Simulation summary

r2SCAN+rVV10 predicts that non-crystalline ZrHfTaOx (Zr:Hf:Ta = 49:28:23) (remark: a learned potential made the glass) has a Cahill-Pohl minimum thermal conductivity at 300 K of 0.98 W/(m K), a Cahill-Pohl minimum thermal conductivity at high temperature of 1.1 W/(m K), a longitudinal speed of sound of 5.16 km/s and a transverse speed of sound of 2.70 km/s.

r2SCAN predicts that orthorhombic Sr3AgAl4 [Pmmn] (remark: metallic, and in good metals electrons carry most of the heat) has a bulk over shear modulus of 3.33, a longitudinal sound speed of 3.89 km/s, a transverse sound speed of 1.80 km/s, a mean sound speed of 2.03 km/s, a Debye temperature of 197 K and a minimum lattice thermal conductivity of 0.44 W/(m K).

r2SCAN predicts that trigonal PdIr2O6 [P321] has an electrons per atom (filled shells, Pd 4d) of 8.0, a band centre from the valence band top (filled shells, Pd 4d) of -4.54 eV, an electrons per atom (filled shells, Ir 5d) of 6.7, a band centre from the valence band top (filled shells, Ir 5d) of -3.84 eV, an electrons per atom (filled shells, O 2p) of 4.8 and a band centre from the valence band top (filled shells, O 2p) of -5.02 eV.

r2SCAN+rVV10 gives the (110) surface of rock-salt SnTe (SnTe termination above SnTe) a surface energy of 0.45 J/m².